{"compound": "orthorhombic CN₄Si₂", "space_group": "Aea2", "system": "tin-on-carbon substitution", "method": "DD-RSH-CAM", "transition level above valence band (0/-1) [eV]": 3.57, "transition level below conduction band (0/-1) [eV]": 3.89, "transition level above valence band (-1/-2) [eV]": 4.80, "transition level below conduction band (-1/-2) [eV]": 2.66}
{"compound": "wurtzite CdTe", "space_group": "P6₃mc", "system": "indium-on-cadmium substitution", "method": "HSE", "transition level above valence band (+1/0) [eV]": 1.60, "transition level below conduction band (+1/0) [eV]": 0.01, "experiment": "CdTe (F-43m): defect level below the conduction band = 14.5 meV (for In, donor), defect level below the conduction band = 14 meV (for In, donor)"}
{"compound": "Si-I", "system": "substitutional tin paired with substitutional zinc", "method": "HSE", "transition level above valence band (0/-1) [eV]": 0.45, "transition level below conduction band (0/-1) [eV]": 0.70, "transition level above valence band (-1/-2) [eV]": 0.93, "transition level below conduction band (-1/-2) [eV]": 0.22}
{"compound": "MgO", "space_group": "Fm-3m", "system": "interstitial H", "method": "r²SCAN with HSE06 band edges", "transition level above valence band (+1/-1) [eV]": 4.83, "transition level below conduction band (+1/-1) [eV]": 1.71}